HSEsol gives rhombohedral Mg3CdS4 [R-3m, no. 166] an electronic permittivity of 5.52, a lowest optical vibration at Γ of 84 cm⁻¹ and a highest vibration at Γ, with the longitudinal shift of 398 cm⁻¹.
r2SCAN predicts that Ca3(BO3)As [P63/mmc] has an electronic permittivity of 4.75, an ionic permittivity of 8.13, a refractive index of 2.18, a birefringence of 0.125, a reflectance below the gap of 0.137 and an electronic polarisability of 17.9 Å³ per formula unit.
HSE06 gives tetragonal BiAl2S4 [P4/nnc, no. 126] an electronic permittivity of 5.63, a refractive index of 2.37, a birefringence of 0.116, a reflectance below the gap of 0.166 and an electronic polarisability of 25.1 Å³ per formula unit.
r2SCAN gives orthorhombic BAsO3 [P212121, no. 19] an electronic permittivity of 2.86, a lowest optical vibration at Γ of 49 cm⁻¹ and a highest vibration at Γ, with the longitudinal shift of 1396 cm⁻¹.
HSE06, on the structure from r2SCAN+U gives rhombohedral SrMn(CO3)2 [R32, no. 155] an electronic permittivity of 2.72.
HSE06 gives InGaO3 [R-3] an electronic permittivity of 4.06, a refractive index of 2.01, a birefringence of 0.028, a reflectance below the gap of 0.113 and an electronic polarisability of 6.70 Å³ per formula unit.
r2SCAN and r2SCAN+rVV10 gives trigonal ZnB2C8N8 [P-3m1, no. 164] an electronic permittivity of 2.48, an ionic permittivity of 1.25, a refractive index of 1.57, a birefringence of 0.012, a reflectance below the gap of 0.050 and an electronic polarisability of 22.3 Å³ per formula unit.
r2SCAN and r2SCAN+rVV10 predicts that monoclinic Pb2Ti3O8 [C2/m, no. 12] has an electronic permittivity of 5.72, an ionic permittivity of 46.7, a refractive index of 2.39, a birefringence of 0.129, a reflectance below the gap of 0.168 and an electronic polarisability of 25.8 Å³ per formula unit.
HSE06 predicts that double perovskite NaLaFeWO6 has an electronic permittivity of 4.50, a refractive index of 2.12, a birefringence of 0.111, a reflectance below the gap of 0.129 and an electronic polarisability of 15.8 Å³ per formula unit.
r2SCAN and HSE06 gives monoclinic Gd(SO4)(OH) [P21/c, no. 14] an electronic permittivity of 3.00, an ionic permittivity of 6.96, a refractive index of 1.73, a birefringence of 0.020, a reflectance below the gap of 0.072 and an electronic polarisability of 8.37 Å³ per formula unit.
HSE06 gives monoclinic TiNbO4 [C2/m, no. 12] an electronic permittivity of 5.19, a refractive index of 2.28, a birefringence of 0.230, a reflectance below the gap of 0.152 and an electronic polarisability of 11.0 Å³ per formula unit.
PBE0 gives rhombohedral Sr2Hf7O16 [R-3, no. 148] an electronic permittivity of 3.99, a lowest optical vibration at Γ of 97 cm⁻¹ and a highest vibration at Γ, with the longitudinal shift of 795 cm⁻¹.
r2SCAN predicts that tetragonal CuInGeS4 [I-4, no. 82] has an electronic permittivity of 6.73.
r2SCAN+U and HSE06 gives orthorhombic CaCrB3O7 [Cmme, no. 67] an electronic permittivity of 3.36, an ionic permittivity of 7.74, a refractive index of 1.83, a birefringence of 0.126, a reflectance below the gap of 0.086 and an electronic polarisability of 11.0 Å³ per formula unit.
HSE06 predicts that trigonal ZnS [P3m1, no. 156] has an electronic permittivity of 5.13, a refractive index of 2.27, a birefringence of 0.006, a reflectance below the gap of 0.150 and an electronic polarisability of 5.41 Å³ per formula unit. Experimentally, ZnS (phase not stated) has an electronic permittivity of 5.13 (single crystal, square of refractive index extrapolated to long wavelength, prism refraction). Experimentally, ZnS (wurtzite, P63mc) has a size of the birefringence of 0.004 (single crystal, at 1400 nm). Experimentally, ZnS (zincblende, F-43m) has a refractive index of 2.36 (single crystal, n0).
r2SCAN and r2SCAN+rVV10 predicts that Sr4Bi2S [Cmce] has an electronic permittivity of 8.33, a refractive index of 2.89, a birefringence of 0.107, a reflectance below the gap of 0.236, an electronic polarisability of 44.4 Å³ per formula unit and a highest polar longitudinal frequency of 322 cm-1.